Nb8Sn (I4/mmm, No. 139) by r2SCAN -> total DOS at the Fermi energy calculated with SOC 1.11 per eV per atom
Na2HgBr3Cl (Cm, No. 8) by r2SCAN -> lowest Γ-point phonon frequency excluding acoustic modes (imaginary reported as negative) 29.01 cm-1, average ε∞ 3.236, mean long-wavelength refractive index 1.799
C10H16CdN2O4S4 (P-1) by r²SCAN+rVV10 -> B0 15 GPa
MoCrSi4 (C2/m, No. 12) by r2SCAN -> ρλ along the worst axis 83.4 ×10⁻¹⁶ Ω m²
Ga2HfCl4F2 (C2/m, No. 12) by r²SCAN+rVV10 -> electron density-of-states effective mass 2.1 m_e, effective density of states in the conduction band at 300 K 7.4e+19 cm⁻³, E_CB2 − E_CB1 0.63 eV, valence-band hole effective mass 1.9 m_e, valence-band density-of-states effective mass 5.1 m_e, effective DOS Nv (T = 300 K) 2.9e+20 cm⁻³
SrNb6O16 (Amm2, No. 38) by r²SCAN + spin-orbit coupling -> spin-splitting energy ΔE (VB) 2 meV, spin-splitting energy ΔE (CB) 0.00 meV
LaAg5F8 (I-4m2) by r2SCAN -> occupation n_4d per Ag atom 9.9, Ag 4d-band center vs. VBM (occupied states) -1.31 eV, occupation n_5d per La atom 0.9, La 5d-band center vs. VBM (occupied states) -4.32 eV, occupation n_4f per La atom 0.2, La 4f-band center vs. VBM (occupied states) -3.51 eV
BAsO3 (P-1, No. 2) by r²SCAN+rVV10 -> elastic modulus c44 12.7 GPa, elastic modulus c55 13.9 GPa, elastic modulus c66 14.5 GPa, elastic modulus c14 0.6 GPa, elastic modulus c15 1.6 GPa, elastic modulus c16 -6.2 GPa